Computed values

Calculations on InBiK$_2$S$_4$ (P2/m) with r2SCAN+rVV10 yield an electron mass (along b) of 0.26 m_e, an electron mass (at 4° from a) of 0.34 m_e and an electron mass (at 4° from the normal to the ab plane) of 0.40 m_e.

With r2SCAN meta-GGA, we obtain for ordered CuIn$_{0.5}$Al$_{0.5}$SeS (P1) (remark: signs depend on the cell's orientation) a Pockels coefficient (r62) of -0.39 pm/V, a Pockels coefficient (r32) of 0.37 pm/V, a Pockels coefficient (r12) of 0.33 pm/V, a Pockels coefficient (r61) of 0.28 pm/V, a Pockels coefficient (r21) of -0.22 pm/V and a Pockels coefficient (r33) of -0.15 pm/V.

With r2SCAN meta-GGA, we obtain for Ga$_2$CoCa (R$\bar{3}$m) a net moment of 0.0 μB/atom.

Calculations on IrCuTlBr$_6$ (C2) with r2SCAN+rVV10 shifted to the HSE06 gap yield a refractive index at long wavelengths of 2.50, an electronic permittivity of 6.25, a refractive index at 589 nm of 1.96, a birefringence at long wavelengths of 0.259, a birefringence at 589 nm of 0.258 and an onset of direct absorption at 1 per μm of 1.30 eV.

Calculations on In$_6$N$_3$PAs$_2$ (P31m) (external pressure of 2 GPa) with DFT (PBEsol) yield a volume of 20 Å³/atom.

With r2SCAN+SOC, we obtain for MgYAl (P-62m) a density of states within about 0.2 eV of the Fermi level of 0.220 states/eV per atom.

Calculations on KAsF6 (R-3) (+3% uniaxial strain along [0001], other dimensions held) with DD-PBE0 yield a theoretical band gap of 12.4 eV.

With r2SCANh, we obtain for ScF3 (Pm-3m) an elastic constant C33 of 263 GPa, an elastic constant C44 of 19.1 GPa and an elastic constant C66 of 19.1 GPa.

Measurements on WN (phase not stated) find a work function of 5 eV. With r2SCAN meta-GGA, we obtain for the (100) surface of WN (Pm-3m) (ending in WN2 over W2N) a work function of 4.7 eV.

With DFT (PBEsol), we obtain for Ta$_2$BiInO$_8$ (P$\bar{1}$) a lowest optical phonon at the zone centre (negative if imaginary) of 52.37 cm⁻¹.

Calculations on monoclinic HfZrO$_4$(001) [ferroelectric hafnia (100)] covered by sillenite Bi$_{12}$GeO$_{20}$(100) with r2SCAN+rVV10 with HSE06 band edges yield a valence offset (film less substrate) of 0.739 eV and a conduction offset (film less substrate) of -1.61 eV.

With r2SCAN meta-GGA, we obtain for Mg$_3$Sc (Fm$\bar{3}$m) a plasma frequency of 4.68 eV, a rms Fermi velocity of 6.06 ×10⁵ m/s and a resistivity times mean free path of 13.8 ×10⁻¹⁶ Ω m².

Calculations on C$_{17}$H$_{13}$BrClNO (P$\bar{1}$) with r2SCAN+rVV10 yield a field gradient Vzz (Cl) of 34.8 ×10²¹ V/m², a field gradient's asymmetry (Cl) of 0.07, a quadrupole coupling size (Cl) of 68.7 MHz and a highest NQR line (Cl) of 34.4 MHz.

Calculations on Sc4Ni2RhIn (R-3m) with r2SCAN meta-GGA yield a field gradient Vzz (Ni) of -0.10 ×10²¹ V/m², a field gradient's asymmetry (Ni) of 0.00, a quadrupole coupling size (Ni) of 0.405 MHz, a highest NQR line (Ni) of 0.202 MHz, a field gradient Vzz (Rh) of 3.94 ×10²¹ V/m² and a field gradient's asymmetry (Rh) of 0.00.

Calculations on substitutional Hf on the Zr site (Hf$_{\mathrm{Zr}}$) in GaPtZr (P$\bar{6}$2c) (sublattice concentration 1/12) with r2SCAN meta-GGA yield a density of states within about 0.4 eV of the Fermi level of 0.342 states/eV per atom.

With r2SCAN+rVV10, we obtain for a (110)-oriented SnCdSb$_2$ surface (I$\bar{4}$2d) a surface ionization energy of 4.8 eV.

With r2SCAN+rVV10, we obtain for HgAl2SiAs4 (I-42m) (temperature: 300, grain: 50) a lattice thermal conductivity in its best direction at 300 K by the Boltzmann equation in r2SCAN of 8.09 W/(m K), a mean lattice thermal conductivity with one isotope of each element at 300 K by the Boltzmann equation in r2SCAN of 7.83 W/(m K), a share of the heat-carrying phonons' scattering that is by four-phonon collisions at 300 K by the Boltzmann equation in r2SCAN of 18.8 %, a free path beyond which half of the heat is carried at 300 K by the Boltzmann equation in r2SCAN of 67.0 nm, a lattice thermal conductivity along a at 300 K by the Boltzmann equation in r2SCAN of 8.09 W/(m K) and a lattice thermal conductivity along b at 300 K by the Boltzmann equation in r2SCAN of 8.09 W/(m K).

Calculations on Ti$_2$Se (P6$_3$/mmc) (fixed Hf$_2$Se cell) with PBEsol+DMFT yield a largest lasting moment of a d shell in the paramagnet of 0.202 μB, a largest instantaneous moment of a d shell of 1.664 μB and a mass enhancement of the quasiparticles of 1.299.

Calculations on InCe$_2$K$_3$S$_6$ (C2/m) with r2SCAN+rVV10 yield an energy above hull of 44 meV/atom, a cohesive energy of 4.49 eV/atom and a density of 3.66 g/cm³.

Calculations on Cd$_5$GeBr$_{12}$ (C2/m) with r2SCAN + spin-orbit coupling yield a valence spin splitting of 0.00 meV, a valence spin splitting coefficient α of 0.00 eV Å, a conduction spin splitting of 0.00 meV and a conduction spin splitting coefficient α of 0.00 eV Å.

With HSE06 + spin-orbit coupling, we obtain for hole-type charge carriers in Al$_6$Ge$_5$ (R$\bar{3}$c) a highest power factor over relaxation time (with a coefficient of at least 100 microvolt per K, 300 K) of 5.1 ×10¹⁰ W/(m K² s).

With r2SCAN meta-GGA, we obtain for Ir$_3$Ru$_3$V$_2$ (P$\bar{6}$m2) a mean energy of a set of vacancies of 2.44 eV.

Calculations on a (001)-oriented W$_2$NbB surface (Pmmn) with r2SCAN meta-GGA yield a work function of 4.0 eV.

With HSE06 hybrid DFT, we obtain for the (001) surface of Ge7Si25 (P1) (ending in GeSi3 over Ge2Si2, GeSi3 and GeSi3, from the bulk band edges) a surface ionization energy of 5.2 eV.